compound, symmetry, system, method, result
(001)-oriented Ba2Si3O8 surface, "P21/c, #14", "O termination above Ba, 2 O, BaSi, O, 2 O, Si, 2 O, Si, Si, 2 O, Si, 2 O, O, BaSi and O", r²SCAN, outward relaxation of surface O atoms relative to the slab center -0.10 Å
(103)-oriented PuPd2Si2 surface, "I4/mmm, #139", Pd termination above Si, r²SCAN, outward relaxation of surface Pd atoms relative to the slab center -0.28 Å
AgZnPS4, Pna21, "(110) surface, ending in S over AgS", r²SCAN, outward relaxation of surface S atoms relative to the slab center 0.08 Å
(100)-oriented YRhSi surface, "Pnma, #62", half a plane of Y termination above Rh, r²SCAN, outward relaxation of surface Y atoms relative to the slab center -0.24 Å